Within rev-vdW-DF2, SnAu₂Ba [R3̄m] is found to have a unit-cell volume (hexagonal axes) of 343.3 Å³, a number of formula units Z of 3 and a volume per atom of 28.61 Å³. C₈H₄F₄N₂O₄ [C2/c] was studied in r²SCAN+rVV10, where its unit-cell volume equals 901.1 Å³, its number of atoms in the cell equals 88 and its volume per atom equals 10.24 Å³. PtRhV₂ [P4/mmm] was studied in HISS, where its unit-cell volume (4 atoms) equals 53.56 Å³ and its volume per atom equals 13.39 Å³. Within Stillinger-Weber (force field), ordered ZnSe₀.₅Te₀.₅ [P3m1] is found to have a unit-cell volume (4 atoms) of 102.6 Å³ and a volume per atom of 25.64 Å³.